Computed values

beryllium zinc selenide (BeZnSe2) (Pmn21, #31) by r2SCAN => frequency of the lowest Γ-point optical mode (negative values denote imaginary frequencies) 69.06 1/cm, orientation-averaged phonon thermal conductivity at 300 K 17.81 W/mK, isotropic average of the lattice thermal conductivity tensor at 300 K in the absence of isotopic disorder 19.12 W/mK
HfTi3N (Pmn21) by r2SCAN => 11 component of the elastic stiffness tensor in Voigt notation 295 GPa, 12 component of the elastic stiffness tensor in Voigt notation 68.2 GPa, 13 component of the elastic stiffness tensor in Voigt notation 96.0 GPa, 22 component of the elastic stiffness tensor in Voigt notation 252 GPa, 23 component of the elastic stiffness tensor in Voigt notation 75.3 GPa, 33 component of the elastic stiffness tensor in Voigt notation 270 GPa
calcium titanium nitride (Ca4TiN4) (P-1, #2), native N interstitial (N_{i}), at the defect's most favorable μ limit by r2SCAN with HSE06 band edges => energy of formation for net charge +1 with the electron chemical potential at the VBM 0.73 eV, energy of formation for net charge 0 with the electron chemical potential at the VBM 1.52 eV, energy of formation for net charge -1 with the electron chemical potential at the VBM 3.20 eV, energy of formation for net charge -2 with the electron chemical potential at the VBM 6.14 eV
A15 Nb3Ir, Sn dopant on an Ir site (Sn_{Ir}), on 1 of 8 sublattice sites by HISS => mean density of states in a window of roughly ±0.4 eV centred on E_F 0.527 states/eV per atom
C5H12CdCl3N (Cc, #9) by r2SCAN+rVV10 and r2SCAN (remark: signs depend on the cell's orientation) => piezoelectric coefficient e31 -0.02 C/m², piezoelectric coefficient e32 0.01 C/m², piezoelectric coefficient e33 -0.13 C/m², piezoelectric coefficient e35 -0.04 C/m²
Zr4CuP (P4/mcc), C substituting for P, 1 in 4 by HSE06 => substitutional energy 3.3 eV
zinc gallium aluminum telluride (ZnGaAlTe4) (I-4, #82) by r2SCAN+rVV10 => tellurium 5s occupation number per atom 1.7, occupied Te 5s band center relative to the valence band maximum -10.90 eV, tellurium 5p occupation number per atom 4.5, occupied Te 5p band center relative to the valence band maximum -2.32 eV
K3In2Br5 (I4/mmm), neutral K vacancy (site 1 of 2), 30-atom cell, from the pure elements by PBEsol => formation energy 3.1 eV
SiP2O7 (silicon pyrophosphate) (P63/m, #176), Cl dopant on an O site (Cl_{O}), atomic position 12i: 0.06, 0.33, 0.09 by HSE06 => (-1/+1) level relative to the valence band maximum 4.82 eV, (-1/+1) level's depth below the conduction band minimum 3.37 eV
InxGa1−xN (x = 0.125)/AlxGa1−xN (x = 0.375) heterojunction, (0001) orientation, at the in-plane lattice constant of In0.3125Al0.6875N by HSE06 + spin-orbit coupling => barrier height for electrons going from In0.125Ga0.875N to Al0.375Ga0.625N 0.704 eV, computed bandgap of In0.125Ga0.875N 2.67 eV, computed bandgap of Al0.375Ga0.625N 3.57 eV
intermetallic VFe3Ni4 (I4/mmm, #139) by r2SCAN => bare plasma frequency ω_pl 4.65 eV, v_F,rms 4.27 ×10⁵ m/s, electrical resistivity times electron MFP 10.5 ×10⁻¹⁶ Ω m², smallest intraband plasma frequency 3.57 eV, maximum plasma frequency 5.10 eV, ρ × λ (best axis) 8.81 ×10⁻¹⁶ Ω m²
europium germanide (EuGe) (Cmcm, #63) by r2SCAN => 11 component of the elastic stiffness tensor in Voigt notation 89.8 GPa, 12 component of the elastic stiffness tensor in Voigt notation 29.9 GPa, 13 component of the elastic stiffness tensor in Voigt notation 28.1 GPa, 22 component of the elastic stiffness tensor in Voigt notation 101 GPa, 23 component of the elastic stiffness tensor in Voigt notation 21.0 GPa, 33 component of the elastic stiffness tensor in Voigt notation 107 GPa